{"compound": "orthorhombic VMg2BiO6", "space_group": "Pnma, no. 62", "method": "HSE06", "computed energy band gap [eV]": 4.61}
{"compound": "tetragonal ZnCd3S4", "space_group": "I-42m, no. 121", "method": "r²SCAN+rVV10", "compression modulus [GPa]": 67}
{"compound": "orthorhombic Ga4AuIrSc2", "space_group": "Amm2, no. 38", "method": "r2SCAN", "per-atom electron population of the occupied Ga(4s) states": 1.1, "centroid of the occupied Ga 4s PDOS (EF = 0) [eV]": -7.04, "per-atom electron population of the occupied Ga(4p) states": 2.4, "centroid of the occupied Ga 4p PDOS (EF = 0) [eV]": -3.51}
{"compound": "Y2PdZn", "space_group": "P4/mmm", "method": "r2SCAN", "atomic volume [Å³ per atom]": 21.9}
{"compound": "monoclinic AmRb3O4", "space_group": "P2/c, no. 13", "method": "r2SCAN", "shortest Am–O distance [angstrom]": 2.06, "shortest Rb–O distance [angstrom]": 2.69}
{"compound": "rhombohedral LuTlS2", "space_group": "R-3m, no. 166", "method": "r2SCAN", "E_form [eV/atom]": -1.68}
{"compound": "orthorhombic PdCoSr2As4", "space_group": "Amm2, no. 38", "method": "r2SCAN", "electric field gradient Vzz at Co [×10²¹ V/m²]": -3.39, "Co-site field-gradient asymmetry parameter": 0.06, "magnitude of e²qQ/h at the Co site [MHz]": 34.4, "maximum cobalt nuclear quadrupole resonance (NQR) frequency [MHz]": 7.38}
{"compound": "ZnVO3", "space_group": "Cmcm", "system": "(010) surface, 20.3 Å film", "method": "r²SCAN+rVV10", "remark": "doubtful: it includes the strain energy of another functional's geometry", "γ_surf [J/m²]": 0.90}
{"compound": "cubic AlGa3P4", "space_group": "P-43m, no. 215", "system": "Ga 2p3/2 photoelectron line", "method": "HSE06", "binding energy relative to the valence band maximum [eV]": 1113.39}
{"compound": "Tl3TmSb2Se6", "space_group": "C2/m", "method": "r²SCAN+rVV10", "remark": "4f levels left out", "distance to the convex hull [meV/atom]": 4, "ρ_calc [g/cm³]": 7.38, "energy of formation including the spin-orbit interaction [eV/atom]": -0.755}
{"compound": "orthorhombic Ag3KO2", "space_group": "Ibam, no. 72", "method": "HSE06", "computed minimum direct band gap [eV]": 1.75, "computed band gap including spin-orbit coupling [eV]": 1.74}
{"compound": "Sr5Mo2N7", "space_group": "P-1", "system": "electrons", "method": "r²SCAN+SOC", "Seebeck coefficient at 900 K and a carrier concentration of 1e+18 cm⁻³ [μV/K]": -723, "Seebeck coefficient at 900 K and a carrier concentration of 1e+19 cm⁻³ [μV/K]": -528, "Seebeck coefficient at 900 K and a carrier concentration of 1e+20 cm⁻³ [μV/K]": -331, "Seebeck coefficient at 900 K and a carrier concentration of 1e+21 cm⁻³ [μV/K]": -141}
{"compound": "cubic AlAuPtSc", "space_group": "F-43m, no. 216", "method": "MACE-MPA-0 (machine-learned potential)", "E_form [eV/atom]": -0.90}
{"compound": "MgZnO2", "space_group": "P3m1", "method": "r2SCAN", "energy per atom referenced to the P-6m2 structure [meV/atom]": -6.22}
{"compound": "Na2O(111)/LiH(100) junction", "method": "r²SCAN+rVV10", "ideal work of separation (W_sep) [J/m²]": 0.360, "shortest interatomic distance across the interface [angstrom]": 1.96, "dipole-induced potential shift at the interface [eV]": -2.05}
{"compound": "hexagonal Sn2InAu9", "space_group": "P-6m2, no. 187", "system": "under biaxial strain of -3% in the (0001) plane", "method": "r2SCAN", "relative change in the (0001) interplanar spacing [%]": 4.139}
{"compound": "monoclinic AuCs3HCl", "space_group": "P21/m, no. 11", "method": "r²SCAN+rVV10", "per-atom electron population of the occupied Cs(5p) states": 6.0, "occupied Cs 5p band centre relative to the VBM [eV]": -8.24, "per-atom electron population of the occupied Au(5d) states": 10, "occupied Au 5d band centre relative to the VBM [eV]": -2.09, "per-atom electron population of the occupied H(1s) states": 1.6, "occupied H 1s band centre relative to the VBM [eV]": -0.14}
{"compound": "orthorhombic Sn2NpNiO8", "space_group": "Cmmm, no. 65", "method": "r²SCAN+U", "absolute value of the spin moment μS at the Ni site (SOC included) [μ_B]": 1.72, "absolute value of the spin moment μS at the Np site (SOC included) [μ_B]": 0.95}
{"compound": "tetragonal RuMoNb4", "space_group": "P4/mmm, no. 123", "method": "r2SCAN", "Nb-4d N(EF) per eV per Nb atom": 0.41, "Mo-4d N(EF) per eV per Mo atom": 0.32, "Ru-4d N(EF) per eV per Ru atom": 0.43}
{"compound": "tetragonal MoCs2F5", "space_group": "P4/mmm, no. 123", "system": "under biaxial strain of -1.5% in the (001) plane", "method": "r2SCAN", "remark": "not the ground state", "computed energy band gap [eV]": 1.91}
{"compound": "tetragonal MnRb2Br2Cl2", "space_group": "I4/mmm, no. 139", "system": "1/1 SL", "method": "PBEsol", "remark": "not the ground state", "isotropic Young's modulus in the Voigt–Reuss–Hill (VRH) scheme [GPa]": 23.98, "elastic stiffness coefficient c11 [GPa]": 41.22, "elastic stiffness coefficient c12 [GPa]": 14.01, "elastic stiffness coefficient c13 [GPa]": 11.33, "elastic stiffness coefficient c33 [GPa]": 35.75, "elastic stiffness coefficient c44 [GPa]": 4.95}
{"compound": "cubic FeEu2H6", "space_group": "Fm-3m, no. 225", "system": "under biaxial strain of -1% in the (001) plane", "method": "N12", "maximum spin magnetic moment on a single atom [μ_B]": 6.654, "strain energy [meV/atom]": 1.163, "mean in-plane normal stress in the tension-positive convention [GPa]": -1.428}
{"compound": "RbCaCuCl4", "space_group": "P21/m", "method": "r²SCAN+rVV10", "distance to the convex hull [meV/atom]": 38, "cohesion energy [eV/atom]": 3.81, "ρ_calc [g/cm³]": 3.10}
{"compound": "high-pressure clinoenstatite (magnesium metasilicate)", "system": "native O interstitial", "method": "r²SCAN with HSE06 band edges", "ZPL energy for electron capture by the -1 charge state [eV]": 3.63, "reorganization energy for electron capture by the q = -1 defect [eV]": 1.65, "Eem (radiative e⁻ capture, initial charge -1) [eV]": 1.98, "PL band width W(300 K) for electron capture by the -1 state [eV]": 0.91}
{"compound": "C40 chromium disilicide", "method": "SevenNet-0 (machine-learned potential)", "lowest ω_opt(Γ) (< 0 if imaginary) [1/cm]": 118.9}
{"compound": "rhombohedral calcium stannate (CaSnO3)", "space_group": "R-3, no. 148", "system": "+2.25% [0001]/[1-100] shear strain", "method": "GLLB-SC", "remark": "doubtful", "hole effective mass (harmonic mean over directions) [m0]": 2.623}
{"compound": "amorphous Ge0.14Te0.73Se0.13", "method": "r²SCAN+rVV10", "remark": "a learned potential made the glass; this method failed its lab check; its conductivities tend to be low", "harmonic Allen-Feldman heat conductivity at 300 K [W/mK]": 0.130, "thermal diffusivity at 300 K [mm²/s]": 0.113}
{"compound": "hexagonal TaPbS2", "space_group": "P63/mmc, no. 194", "method": "r2SCAN", "D(EF) [per eV per atom]": 0.30}
{"compound": "monoclinic Nd4S3Br6", "space_group": "C2/c, no. 15", "system": "300 K", "method": "r²SCAN+rVV10", "third-order anharmonic force in classically sampled thermal configurations as a percent of the harmonic force": 18, "four-phonon scattering as a percentage of all scattering of heat-carrying phonons": 21, "percentage of lattice thermal conductivity from wave-like tunnelling": 43}
{"compound": "rhombohedral CaSrS2", "space_group": "R-3m, no. 166", "system": "hole-type charge carriers", "method": "r²SCAN+SOC", "Seebeck coefficient at 900 K and a carrier concentration of 1e+18 cm⁻³ [μV/K]": 721, "Seebeck coefficient at 900 K and a carrier concentration of 1e+19 cm⁻³ [μV/K]": 523, "Seebeck coefficient at 900 K and a carrier concentration of 1e+20 cm⁻³ [μV/K]": 329, "Seebeck coefficient at 900 K and a carrier concentration of 1e+21 cm⁻³ [μV/K]": 157}
{"compound": "monoclinic KSbCl4", "space_group": "P2/c, no. 13", "system": "(010) surface plane", "method": "band alignment in G0W0 (on r²SCAN's bands)", "surface ionization energy (G0W0) [eV]": 8.25, "depth of the G0W0 conduction band minimum below the vacuum level at the most stable surface [eV]": 2.98}
{"compound": "tetragonal NiMg7O8", "space_group": "P4/mmm, no. 123", "system": "(001) surface plane, terminated by Mg2O2 over Mg2O2 and MgNiO2, from the bulk band edges", "method": "r²SCAN+U", "surface electron affinity χ [eV]": 0.97}